{"formula": "magnesium oxide MgO", "sg": "Fm-3m", "case": "Na–Li complex (Na_{Mg}–Li_{Mg})", "xc": "PBE0", "association energy (positive = bound) for (Li_{Mg}-Na_{Mg})⁰ formed from Li_{Mg}⁰ + Na_{Mg}⁰ [eV]": 0.53, "association energy (positive = bound) for (Li_{Mg}-Na_{Mg})¹⁻ formed from Li_{Mg}⁰ + Na_{Mg}¹⁻ [eV]": 0.20, "association energy (positive = bound) for (Li_{Mg}-Na_{Mg})²⁻ formed from Li_{Mg}¹⁻ + Na_{Mg}¹⁻ [eV]": -0.46}
{"formula": "PbYInCl6", "sg": "P-31c", "xc": "r2SCAN meta-GGA", "band gap Eg neglecting spin-orbit coupling (r2SCAN) [eV]": 3.80}
{"formula": "K4GeO4", "sg": "P21/c", "xc": "r2SCAN meta-GGA", "energy offset between the first and second valence bands [eV]": 0.00}
{"formula": "stannite Cu2CdSnS4", "sg": "I-42m", "xc": "HSE06 hybrid DFT", "volume [Å³ per atom]": 22}
{"formula": "AlSbO4", "sg": "P-421m", "xc": "r2SCAN meta-GGA", "theoretical EP at the smallest direct gap [eV]": 0.00}
{"formula": "molybdenite (MoS2)", "sg": "P63/mmc", "case": "vacancy–Ta complex (Va_{Mo}–Ta_{Mo})", "xc": "HSE06 hybrid DFT", "remark": "Ta_Mo–v_Mo(-3) may not be converged; shallow levels aren't counted", "lowest stable charge state q_min [e]": -3}
{"formula": "cesium lithium hafnium antimonide Cs2LiHfSb2", "sg": "Ibam", "xc": "r2SCAN+rVV10", "theoretical Eg [eV]": 0.3}
{"formula": "Ta5Nb2V", "sg": "Pbam", "xc": "r2SCAN meta-GGA", "density of states at the Fermi level with spin-orbit coupling [per eV per atom]": 1.18, "spin-orbit-corrected cohesive energy E_coh [eV atom⁻¹]": 6.85}
{"formula": "SnCdSiO5", "sg": "C2/c", "case": "-0.8% [001] uniaxial strain", "xc": "HSE06 hybrid DFT", "theoretical Eg [eV]": 4.2}
{"formula": "Ru3Y3Ge2Si", "sg": "P-62m", "xc": "r2SCAN meta-GGA", "avg. Bader charge (Y) [e]": 1.66, "avg. Bader charge (Ru) [e]": -0.85, "avg. Bader charge (Ge) [e]": -1.26, "avg. Bader charge (Si) [e]": 0.11}
{"formula": "Tl4Te3O9", "sg": "P31", "xc": "r2SCAN meta-GGA", "incompressibility [GPa]": 14}
{"formula": "stannite-type MnCu2GeTe4", "xc": "r2SCAN+rVV10", "remark": "without LO-TO splitting", "highest-frequency Γ mode without LO–TO splitting [cm^-1]": 223}
{"formula": "scandium zirconium indium boride ScZr2InB", "sg": "P4/mmm", "xc": "r2SCAN meta-GGA", "absolute value of the nuclear quadrupole coupling constant of zirconium [MHz]": 110, "highest zero-field quadrupole resonance frequency of the Zr nuclei [MHz]": 32.9, "Vzz at the In nucleus [×10²¹ V/m²]": -0.17, "EFG asymmetry (In)": 0.00, "absolute value of the nuclear quadrupole coupling constant of indium [MHz]": 3.12, "highest zero-field quadrupole resonance frequency of the In nuclei [MHz]": 0.521}
{"formula": "Na2Mg3(SO4)3(OH)2·4H2O", "sg": "Cmc21", "xc": "r2SCAN meta-GGA", "energy above the hull (EAH) [meV/atom]": 9, "cohesive energy of the solid [eV atom⁻¹]": 4.23, "density ρ [g/cm³]": 2.34}
{"formula": "paracostibite (CoSbS)", "case": "As incorporated on the S sublattice, in the growth environment that most promotes this defect", "xc": "r2SCAN with HSE06 band edges", "defect formation energy at mid-gap [eV]": 0.61}
{"formula": "gallium zirconium sulfide GaZr5S8", "sg": "C2/m", "xc": "r2SCAN meta-GGA", "C11 [GPa]": 90.6, "C12 [GPa]": 22.8, "C13 [GPa]": 37.5, "C22 [GPa]": 127, "C23 [GPa]": 41.5, "C33 [GPa]": 72.0}